First-principles data

In6TeO12 (R-3), indium-on-tellurium antisite defect, in the growth that favours it most; r²SCAN with HSE06 band edges; defect formation energy of the -3 charge state for EF at the valence band edge 10.56 eV
strontium zirconium titanium oxide (Sr4Zr3TiO12) (P-1), aluminum-for-zirconium substitution, site 1b at 0 0 0.5, in the growth that favours it most; r²SCAN with HSE06 band edges (remark: further charges may be stable); defect formation energy of the +1 charge state for EF at the valence band edge 0.69 eV; defect formation energy of the 0 charge state for EF at the valence band edge 1.32 eV; defect formation energy of the -1 charge state for EF at the valence band edge 2.32 eV
gold niobium telluride (Au3NbTe4) (P-43m), native gold interstitial, in the growth that favours it most; r²SCAN+rVV10 with HSE06 band edges (remark: further charges may be stable); defect formation energy of the +1 charge state for EF at the valence band edge 0.40 eV; defect formation energy of the 0 charge state for EF at the valence band edge 1.29 eV
germanium disulphide (GeS2) (I-42d), antimony-for-germanium substitution, in the growth that favours it most; r²SCAN with HSE06 band edges; defect formation energy of the +1 charge state for EF at the valence band edge -0.53 eV; defect formation energy of the 0 charge state for EF at the valence band edge 1.21 eV; defect formation energy of the -1 charge state for EF at the valence band edge 3.18 eV
ScTiSbO6 (P-31c), fluorine-for-oxygen substitution, in the growth that favours it most; r²SCAN with HSE06 band edges; defect formation energy of the +1 charge state for EF at the valence band edge -2.35 eV; defect formation energy of the 0 charge state for EF at the valence band edge 1.27 eV; defect formation energy of the -1 charge state for EF at the valence band edge 5.08 eV
ZnBeSi2N4 (I-4), vacant zinc site, in the growth that favours it most; r²SCAN with HSE06 band edges; defect formation energy of the +4 charge state for EF at the valence band edge 3.79 eV; defect formation energy of the +2 charge state for EF at the valence band edge 4.54 eV; defect formation energy of the -1 charge state for EF at the valence band edge 6.49 eV; defect formation energy of the -2 charge state for EF at the valence band edge 8.69 eV
B1 strontium monotelluride, oxygen-for-tellurium substitution, in the growth that favours it most; r²SCAN+rVV10 with HSE06 band edges; defect formation energy of the +2 charge state for EF at the valence band edge 2.13 eV; defect formation energy of the 0 charge state for EF at the valence band edge 1.79 eV
CdSiAsP (I212121), vacant cadmium site, in the growth that favours it most; r²SCAN with HSE06 band edges; defect formation energy of the +2 charge state for EF at the valence band edge 2.45 eV; defect formation energy of the +1 charge state for EF at the valence band edge 2.74 eV; defect formation energy of the 0 charge state for EF at the valence band edge 2.54 eV; defect formation energy of the -2 charge state for EF at the valence band edge 3.20 eV
MgF2 (Pbcn), Y on Mg's site, in the growth that favours it most; r²SCAN with HSE06 band edges (remark: further charges may be stable); defect formation energy of the +1 charge state for EF at the valence band edge -6.18 eV
calcium nickel oxide (Ca4NiO6) (R-3c), nitrogen-for-oxygen substitution, in equilibrium with the phases into which the crystal would decompose; r²SCAN with HSE06 band edges; defect formation energy of the +1 charge state for EF at the valence band edge 3.78 eV; defect formation energy of the 0 charge state for EF at the valence band edge 4.98 eV; defect formation energy of the -1 charge state for EF at the valence band edge 7.41 eV
alpha-phosphorus(V) nitride (C2/c), sulfur-for-nitrogen substitution, site 4a at 0 0 0, in equilibrium with the phases into which the crystal would decompose; r²SCAN with HSE06 band edges; defect formation energy of the +1 charge state for EF at the valence band edge -0.22 eV; defect formation energy of the 0 charge state for EF at the valence band edge 2.88 eV; defect formation energy of the -1 charge state for EF at the valence band edge 5.72 eV; defect formation energy of the -2 charge state for EF at the valence band edge 9.15 eV; defect formation energy of the -3 charge state for EF at the valence band edge 12.34 eV
magnesium carbodiimide (MgCN2) (P63/mmc), lithium-for-magnesium substitution, in the growth that favours it most; r²SCAN with HSE06 band edges (remark: further charges may be stable); defect formation energy of the 0 charge state for EF at the valence band edge 2.42 eV; defect formation energy of the -1 charge state for EF at the valence band edge 3.43 eV